Task: estimate the PBE result for RbGeBr₂I in P4/mmm.
Answer: unit cell volume (Z = 1) 184.5 Å³ and volume per atom 36.90 Å³

Task: estimate the EAM (force field) result for NiCo₂Fe in C2/m.
Answer: unit cell volume 89.92 Å³ and number of atoms in the cell 8

Task: estimate the rev-vdW-DF2 result for Pb₂GeI₆ in R3̄m.
Answer: unit cell volume (hexagonal axes, Z = 3) 1118 Å³

Task: estimate the PET-OMat-S (machine-learned potential) result for Mg₄Hg₃S₃Te₄ in R3m.
Answer: unit cell volume (hexagonal axes) 1285 Å³, number of atoms in the cell 42 and volume per atom 30.60 Å³

Q: What does LAK give for TaW2CN2 in P3m1?
A: The unit-cell volume is 64.69 Å³, the number of formula units Z is 1 and the volume per atom is 10.78 Å³.

Task: estimate the MACE-MPA-0 (machine-learned potential) result for InAl₅P₂BiAs₃ in P1.
Answer: unit cell volume 591.0 Å³, number of atoms in the cell 24 and volume per atom 24.62 Å³

Task: estimate the PBE result for YB₃O₆ in Ibam.
Answer: unit cell volume (Z = 4) 401.2 Å³ and volume per atom 10.03 Å³

Q: What does r2SCAN give for Pa₄Na₃KO₁₂ in Im3̄?
A: The volume of the conventional unit cell is 598.4 Å³, the number of formula units Z is 2 and the volume per atom is 14.96 Å³.

Q: What does PET-MAD-S 1.6 (machine-learned potential) give for InAlPAs in P3m1?
A: The cell volume V is 97.18 Å³ and the number of formula units Z is 1.

Task: estimate the r2SCAN+U result for CaMn7O12 in Im-3.
Answer: volume of the conventional unit cell (40 atoms) 403.2 Å³ and volume per atom 10.08 Å³

Q: What does r2SCAN give for PbCeOS2 in P4/nmm?
A: The volume of the conventional unit cell is 215.1 Å³, the number of formula units Z is 2 and the volume per atom is 21.51 Å³.

Q: What does r2SCAN give for V4ZnInN2 in P-6m2?
A: The unit cell volume is 98.01 Å³, the number of atoms in the cell is 8 and the volume per atom is 12.25 Å³.